Simulation summary

| formula | symmetry | functional | result |
|---|---|---|---|
| LaSbO | C2/m | DFT-r2SCAN | N(E_F) 0.016 per eV per atom |
| orthorhombic SrZnOSe | P2_12_12_1 | DFT-r2SCAN | m_e* 0.26 m0 |
| hexagonal InAl2C | P6_3/mmc | DFT-r2SCAN | average volume per atom 15 Å3/atom |
| rhombohedral GdTlSe2 | R-3m | LDA+U+SOC | maximum atom-resolved spin moment 6.840 μ_B; largest orbital moment magnitude on any atom 0.013 μ_B |